Computed values

At the PBEsol level, ZnPt2Ge2 (P-3m1) shows a volume of the unit cell (Z = 1) of 83.03 Å³.
According to PBEsol, TiSnC2 (R-3m) has a volume of the unit cell (hexagonal axes) of 138.8 Å³, a number of atoms in the cell of 12 and a volume per atom of 11.56 Å³.
According to r2SCAN+rVV10, Al2Cu2AgPt3 (Pmmm) has a volume of the unit cell of 111.3 Å³, a number of atoms in the cell of 8 and a volume per atom of 13.91 Å³.
According to PBE, PtCu (P-6m2) has a volume of the unit cell (2 atoms) of 28.17 Å³ and a volume per atom of 14.09 Å³.
According to PBEsol, Cd2SnS3 (P-3m1) has a volume of the unit cell of 126.3 Å³, a number of atoms in the cell of 6 and a volume per atom of 21.05 Å³.
At the r2SCAN level, cubic antiperovskite Ca3GeO (Pm-3m) shows a volume of the unit cell of 104.1 Å³ and a number of atoms in the cell of 5.
At the LDA level, ZnSnSeTe (Pm) shows a volume of the unit cell (4 atoms) of 109.2 Å³.
At the PBE level, Sr2TiRuO6 (I4/m) shows a volume of the unit cell of 246.0 Å³, a number of atoms in the cell of 20 and a volume per atom of 12.30 Å³.
At the PBE+D3(BJ) level, ordered InSe0.75S0.25 (P3m1) shows a volume of the unit cell (8 atoms) of 230.9 Å³.
At the HSE06 level, Ta2Mo8AlNi (P-1) shows a volume of the unit cell (Z = 1) of 185.1 Å³ and a volume per atom of 15.43 Å³.
At the SevenNet-0 (machine-learned potential) level, CoCu (R-3m) shows a volume of the unit cell (hexagonal axes, Z = 3) of 68.55 Å³.
At the r2SCAN level, In4Rh2Hf5 (Pbam) shows a volume of the unit cell of 441.3 Å³, a number of atoms in the cell of 22 and a volume per atom of 20.06 Å³.
At the PBEsol level, Al6Zn11Na2 (R-3m) shows a volume of the unit cell (hexagonal axes, Z = 3) of 928.0 Å³.
At the PBEsol level, B1 MgS shows a volume of the unit cell (Z = 4) of 138.8 Å³.
According to r2SCAN+rVV10, Al2BeSiN4 (I-42m) has a volume of the unit cell (Z = 2) of 149.9 Å³ and a volume per atom of 9.370 Å³.
According to r2SCAN+D3(BJ), C18H10F2N2 (P21/c) has a volume of the unit cell of 607.9 Å³ and a number of formula units Z of 2.